When monoclinic ZrNb2PdSi4 (Pm, monoclinic) is calculated with PBEsol, the cell volume V (8 atoms) is 123.6 Å³.

When MgHg30Be8TcSe40 (P1) is calculated with r²SCAN+rVV10, the cell volume V (Z = 1) is 2070 Å³ and the volume per atom is 25.87 Å³.

We ran r2SCAN on cubic garnet Li3Nd3Te2O12 and found that its cell volume V (Z = 8) is 1995 Å³ and its volume per atom is 12.47 Å³.

When fcc gold is calculated with r2SCAN, the cell volume V is 70.23 Å³, the number of atoms in the cell is 4 and the volume per atom is 17.56 Å³.

When NbTiC2 (P4/mmm) is calculated with r²SCAN-L, the cell volume V (4 atoms) is 43.04 Å³.

We ran HSE06 on rhombohedral Sc2Zn3Ge (R-3m, rhombohedral) and found that its cell volume V (hexagonal axes, Z = 3) is 308.9 Å³.

We ran HSE06+D3(BJ) on monoclinic AlGa3S4I4 (Cm, monoclinic) and found that its cell volume V is 672.8 Å³, its number of atoms in the cell is 24 and its volume per atom is 28.03 Å³.

When monoclinic ZrTe2Se (P21/m, monoclinic) is calculated with r²SCAN+D4, the cell volume V is 227.5 Å³, the number of atoms in the cell is 8 and the volume per atom is 28.44 Å³.

When cubic TaRuRhAl (F-43m, cubic) is calculated with r2SCAN, the cell volume V is 235.5 Å³, the number of formula units Z is 4 and the volume per atom is 14.72 Å³.

We ran MACE-MPA-0 (machine-learned potential) on tetragonal TaNbS5 (I4mm, tetragonal) and found that its cell volume V is 490.8 Å³, its number of formula units Z is 2 and its volume per atom is 35.05 Å³.

When hexagonal Ti3Al (trititanium aluminide) (P63/mmc, hexagonal) is calculated with EAM (force field), the cell volume V is 137.6 Å³, the number of formula units Z is 2 and the volume per atom is 17.20 Å³.

When SrMg2O3 (Immm) is calculated with r2SCAN, the cell volume V is 146.3 Å³ and the number of atoms in the cell is 12.

When orthorhombic WRe7 (Pmmm, orthorhombic) is calculated with PW91, the cell volume V (Z = 1) is 121.9 Å³.

When KPt5Ge2 (Immm) is calculated with r2SCAN, the cell volume V is 283.7 Å³ and the number of formula units Z is 2.

We ran PET-OMat-S (machine-learned potential) on monoclinic NaLiV2O6 (C2/c, monoclinic) and found that its cell volume V is 576.5 Å³ and its number of formula units Z is 4.

When cubic perovskite potassium trifluorozincate is calculated with r2SCAN, the cell volume V is 66.25 Å³ and the number of formula units Z is 1.

We ran PBEsol on wolframite-type magnesium molybdate (P2/c, monoclinic) and found that its cell volume V (12 atoms) is 130.1 Å³ and its volume per atom is 10.84 Å³.

When orthorhombic Cs2CoO3 (Cmce, orthorhombic) is calculated with r²SCAN+U, the cell volume V is 1040 Å³ and the number of atoms in the cell is 48.

We ran r²SCAN+rVV10 on SrGe3Br5 (P-3m1) and found that its cell volume V (18 atoms) is 580.5 Å³.

We ran r2SCAN on TiRe (Pm-3m) and found that its cell volume V (Z = 1) is 29.89 Å³ and its volume per atom is 14.95 Å³.

When tetragonal In4PSb3 (I-42m, tetragonal) is calculated with SOGGA, the cell volume V (16 atoms) is 507.3 Å³.

We ran PBE on SnSi7 (Pmm2) and found that its cell volume V is 176.6 Å³ and its number of atoms in the cell is 8.

When tetragonal Cu2Se (cuprous selenide) (P43212, tetragonal) is calculated with r2SCAN, the cell volume V is 196.1 Å³ and the number of atoms in the cell is 12.

When hexagonal La2Se2HF (P-6m2, hexagonal) is calculated with PBEsol, the cell volume V is 118.4 Å³, the number of formula units Z is 1 and the volume per atom is 19.74 Å³.